{"formula": "Y3BiO6", "sg": "Cmc2_1, no. 36", "case": "mobile electrons", "xc": "r²SCAN + spin-orbit coupling", "absolute Seebeck coefficient S(T = 900 K) at doping level N = 1e+18 cm⁻³ [μV/K]": -658, "absolute Seebeck coefficient S(T = 900 K) at doping level N = 1e+19 cm⁻³ [μV/K]": -460, "absolute Seebeck coefficient S(T = 900 K) at doping level N = 1e+20 cm⁻³ [μV/K]": -266, "absolute Seebeck coefficient S(T = 900 K) at doping level N = 1e+21 cm⁻³ [μV/K]": -98}
{"formula": "Hf3TiIn", "sg": "Cmcm, no. 63", "xc": "r2SCAN", "abs(CQ) for In [MHz]": 128, "frequency of the uppermost In NQR line [MHz]": 20.8}
{"formula": "Rb2Hg3Se4", "sg": "Ibam, no. 72", "xc": "r²SCAN+rVV10 shifted to the HSE06 gap", "real part of the refractive index for E ∥ a at 589 nm": 2.72, "index of refraction along b at a wavelength of 589 nm": 2.56, "refractive index along the c axis at 589 nm": 2.79}
{"formula": "Ca2Ga5Sn", "sg": "Cmcm", "xc": "r2SCAN", "zz component of the Sn electric-field-gradient tensor in its principal axis system [×10²¹ V/m²]": -11.8, "Sn quadrupolar asymmetry parameter ηQ": 0.07}
{"formula": "K2LiAlBi2", "sg": "Ibam, no. 72", "xc": "r²SCAN+rVV10", "elastic modulus c11 [GPa]": 46.2, "elastic modulus c12 [GPa]": 14.6, "elastic modulus c13 [GPa]": 8.1, "elastic modulus c22 [GPa]": 34.9, "elastic modulus c23 [GPa]": 12.8, "elastic modulus c33 [GPa]": 46.6}
{"formula": "HfAlCN(01-11) surface", "sg": "P3m1, no. 156", "xc": "r2SCAN", "remark": "may be polar", "surface energy γ [J m-2]": 2.09}
{"formula": "Co4Ni4N", "sg": "I4/mmm", "case": "1 + 1 superlattice", "xc": "PBEsol", "electronic density of states near the Fermi level (within about 0.4 eV) [states/eV per atom]": 1.324, "spin polarisation in the vicinity of the Fermi level [%]": -58.04, "highest spin moment of any atom [Bohr magnetons]": 1.232}
{"formula": "HoRhIn5", "sg": "P4/mmm, no. 123", "xc": "r2SCAN", "intraband plasma frequency Ωp [eV]": 5.0, "root mean square electron velocity on the Fermi surface [×10⁶ m/s]": 0.83, "ħω_ln [meV]": 11, "λ-weighted rms phonon frequency √⟨ω²⟩ [meV]": 13, "λ⟨ω²⟩ [meV²]": 49, "median phonon energy weighted by α²F(ω)/ω [meV]": 11}
{"formula": "Ag3Au3Al2", "sg": "P-62m, no. 189", "xc": "r2SCAN", "average partial charge on silver by Bader partitioning [e]": 0.08, "average partial charge on gold by Bader partitioning [e]": -1.25, "average partial charge on aluminum by Bader partitioning [e]": 1.77}
{"formula": "Pbam Ru5Si3(110) on Pnma MoO3(100)", "xc": "r²SCAN+rVV10 with HSE06 band edges", "remark": "this method failed a lab check: a barrier's change between two metals on one substrate", "φBn [eV]": 0.27, "φBp [eV]": 2.93}
{"formula": "ordered CuGa0.5Al0.5S2", "sg": "I-4, no. 82", "case": "hole-type charge carriers", "xc": "r²SCAN + spin-orbit coupling", "absolute Seebeck coefficient S(T = 900 K) at doping level N = 1e+18 cm⁻³ [μV/K]": 781, "absolute Seebeck coefficient S(T = 900 K) at doping level N = 1e+19 cm⁻³ [μV/K]": 583, "absolute Seebeck coefficient S(T = 900 K) at doping level N = 1e+20 cm⁻³ [μV/K]": 388, "absolute Seebeck coefficient S(T = 900 K) at doping level N = 1e+21 cm⁻³ [μV/K]": 206}
{"formula": "YAu2Ga2", "sg": "P4/nmm, no. 129", "xc": "r2SCAN", "volume per atom [Å³ per atom]": 19.6}
{"formula": "In2Ti4N5", "sg": "P-3m1, no. 164", "xc": "r2SCAN", "formation energy [eV per atom]": -1.40}
{"formula": "Ba2GaSbN", "sg": "P2_1/m, no. 11", "xc": "r²SCAN+rVV10", "Im ε_inter at ħω = 0.5 eV": 6.6, "Im ε_inter at ħω = 0.75 eV": 4.7, "Im ε_inter at ħω = 1 eV": 5.4, "Im ε_inter at ħω = 1.25 eV": 6.1, "Im ε_inter at ħω = 1.5 eV": 4.5, "Im ε_inter at ħω = 2 eV": 6.4}
{"formula": "LaRh2IrAl4", "sg": "R-3m", "xc": "r2SCAN", "bulk modulus B [GPa]": 119}
{"formula": "Sr7CaCo3Fe5O24", "sg": "Cm, no. 8", "xc": "r²SCAN+U", "minimum cobalt–oxygen bond distance d_min [angstrom]": 1.79, "minimum iron–oxygen bond distance d_min [angstrom]": 1.84, "minimum calcium–oxygen bond distance d_min [angstrom]": 2.60, "minimum strontium–oxygen bond distance d_min [angstrom]": 2.67}
{"formula": "NbFeSi", "sg": "Pnma, no. 62", "xc": "r2SCAN", "bulk modulus B [GPa]": 183}
{"formula": "yttrium oxytungstate (Y2WO6)", "sg": "P2/c, no. 13", "xc": "r2SCAN", "phonon free energy at 50 K [meV per atom]": 68, "phonon free energy at 100 K [meV per atom]": 67, "phonon free energy at 200 K [meV per atom]": 58, "phonon free energy at 298 K [meV per atom]": 42, "phonon free energy at 600 K [meV per atom]": -42, "phonon free energy at 1000 K [meV per atom]": -208}
{"formula": "Sc4InN2S", "sg": "P-6m2, no. 187", "xc": "r2SCAN", "bare conduction-electron plasma energy Ep [eV]": 3.66, "lowest of the three principal unscreened plasma energies [eV]": 1.05, "energy of the lowest plasmon mode [eV]": 13.68, "fraction of incident sunlight absorbed by an opaque specimen [%]": 54, "daylight transmission at 10 nm thickness [%]": 41, "hyperbolic bandwidth [eV]": 0.00}
{"formula": "Mg3Ti2O7", "sg": "Cmc21", "xc": "r2SCAN", "largest electro-optic tensor element rij [pm/V]": 28.9, "largest EO figure of merit n³r [pm/V]": 298, "maximum n³r/ε with ε along the applied field [pm/V]": 7.68}
{"formula": "MgAl2GeN4", "sg": "I-42m, no. 121", "xc": "r2SCAN", "Froehlich coupling parameter of the electron polaron": 0.688, "polaron binding energy for electrons [meV]": 72, "polaron-renormalized electron effective mass [m_0]": 0.38, "hole Fröhlich coupling constant": 1.94, "E_bind of the hole polaron [meV]": 206}
{"formula": "Sb6O5F8", "sg": "P1", "xc": "r²SCAN+rVV10", "elastic modulus c11 [GPa]": 67.5, "elastic modulus c12 [GPa]": 14.9, "elastic modulus c13 [GPa]": 13.4, "elastic modulus c22 [GPa]": 19.3, "elastic modulus c23 [GPa]": 10.6, "elastic modulus c33 [GPa]": 28.1}
{"formula": "Zr2AsTe", "sg": "P63/mmc", "xc": "r2SCAN", "bulk modulus B [GPa]": 101}
{"formula": "BaAg2NiF6", "sg": "P21/c", "xc": "r²SCAN+U", "net magnetization [μ_B/atom]": 0.20}